{"formula": "tungsten tin sulfide WSnS4", "sg": "#74", "xc": "PBEsol", "cell volume [Å³]": 535.7, "number of atoms in the cell": 24, "volume per atom [Å³]": 22.32}
{"formula": "SrSnO3", "sg": "Cmcm", "xc": "PBEsol", "volume of the conventional unit cell [Å³]": 264.5, "number of formula units Z": 4}
{"formula": "HfZr3Ti2S4Se8", "sg": "#1", "xc": "rVV10", "cell volume V (Z = 1) [Å³]": 431.4}
{"formula": "La-Ru-Bi compound La5RuBi2", "sg": "#62", "xc": "r2SCAN+rVV10", "cell volume V [Å³]": 1015, "number of atoms in the cell": 32, "volume per atom [Å³]": 31.72}
{"formula": "Sr7Mn4AlSb4O24", "sg": "#1", "xc": "r2SCAN", "volume of the conventional unit cell [Å³]": 504.0, "number of atoms in the cell": 40, "volume per atom [Å³]": 12.60}
{"formula": "CuInF4", "sg": "C2/m", "xc": "PBE+D3(BJ)", "volume of the conventional unit cell (Z = 2) [Å³]": 173.4}
{"formula": "sodium hydride", "sg": "#225", "xc": "PBE", "conventional cell volume (Z = 4) [Å³]": 112.8}
{"formula": "thallium rhenium chloride Tl2Re3Cl18", "sg": "#1", "xc": "r2SCAN+rVV10", "unit cell volume (23 atoms) [Å³]": 593.2}
{"formula": "yttrium tantalate", "sg": "#4", "xc": "PBEsol", "cell volume V (Z = 2) [Å³]": 140.7}
{"formula": "HgZnGeSe4", "sg": "#82", "xc": "r2SCAN+rVV10", "cell volume [Å³]": 351.0, "number of formula units Z": 2, "volume per atom [Å³]": 25.07}
{"formula": "gold gallium antimonide Au3GaSb2", "sg": "#139", "xc": "PBEsol", "volume of the unit cell (12 atoms) [Å³]": 260.5}
{"formula": "Zn2SSe", "sg": "P3m1", "xc": "r2SCAN+D3(BJ)", "volume of the unit cell (4 atoms) [Å³]": 83.20, "volume per atom [Å³]": 20.80}
{"formula": "cesium potassium sulfide CsKS", "sg": "#62", "xc": "PBEsol", "unit cell volume [Å³]": 404.3, "number of formula units Z": 4, "volume per atom [Å³]": 33.69}
{"formula": "LiCdVF6", "sg": "P-31c", "xc": "r2SCAN+rVV10", "unit cell volume (Z = 2) [Å³]": 214.2, "volume per atom [Å³]": 11.90}
{"formula": "2H-WSe2", "sg": "P63/mmc", "xc": "r2SCAN+rVV10", "unit cell volume [Å³]": 124.6, "number of atoms in the cell": 6}
{"formula": "calcium cobalt oxide CaCoO2", "sg": "#65", "xc": "r2SCAN", "cell volume V (Z = 4) [Å³]": 195.6, "volume per atom [Å³]": 12.23}
{"formula": "Ag4S3", "sg": "I41/amd", "xc": "r2SCAN+D3(BJ)", "cell volume V [Å³]": 663.6, "number of formula units Z": 4}
{"formula": "cobalt nickel silicide CoNiSi", "sg": "#62", "xc": "MACE-MPA-0 (machine-learned potential)", "unit-cell volume [Å³]": 128.2, "number of atoms in the cell": 12}
{"formula": "lead zinc sulfide PbZn3S4", "sg": "#121", "xc": "PET-MAD-S 1.6 (machine-learned potential)", "conventional cell volume [Å³]": 365.0, "number of formula units Z": 2}
{"formula": "Lu4Te3O4", "sg": "C2/m", "xc": "PBEsol", "unit cell volume (22 atoms) [Å³]": 422.8}
{"formula": "yttrium gold phosphide YAuP2", "sg": "#119", "xc": "PBEsol", "unit cell volume (8 atoms) [Å³]": 154.8}
{"formula": "Pb2MgSeTe2", "sg": "#107", "xc": "r2SCAN", "conventional cell volume (Z = 2) [Å³]": 365.2}
{"formula": "lead tin oxide PbSnO2", "sg": "#25", "xc": "rVV10", "cell volume V (Z = 3) [Å³]": 237.1}
{"formula": "Hg7Se2Te5", "sg": "#160", "xc": "Stillinger-Weber (force field)", "cell volume (hexagonal axes) [Å³]": 1346, "number of formula units Z": 3}